| Crystal | Space group | Theory | Unit cell volume (Z = 2) [Å³] |
|---|---|---|---|
| MgIn2Te4 | I-4 | PBE | 517.6 |